According to the Boltzmann equation for a metal (r2SCAN, scaled by Ziman's formula, with PBEsol's spin-orbit correction), Hf₂Pd [I4/mmm] has a phonon-limited resistivity at 77 K from the Ziman formula (r2SCAN, including any spin-orbit correction) of 3.59 micro-ohm cm.